Task: estimate the r²SCAN with HSE06 band edges result for In replacing Cd (InCd) in BeCd$_3$S$_4$ (#121) (Wyckoff 4d, x = 0, y = 0.5, z = 0.25, most favourable chemical potentials for this defect) (remark: further charges may be stable).
Answer: formation energy E$_f$ of the defect with charge +1 for a Fermi level at the top of the valence band -1.76 eV and formation energy E$_f$ of the defect with charge -1 for a Fermi level at the top of the valence band 4.00 eV

Q: What does r²SCAN with HSE06 band edges give for F replacing S (FS) in stannite HgCu$_2$GeS$_4$ (#121) (in the growth environment that most promotes this defect)?
A: The formation energy E$_f$ of the defect with charge +1 for a Fermi level at the top of the valence band is 0.42 eV, the formation energy E$_f$ of the defect with charge -1 for a Fermi level at the top of the valence band is 2.29 eV and the formation energy E$_f$ of the defect with charge -2 for a Fermi level at the top of the valence band is 3.79 eV.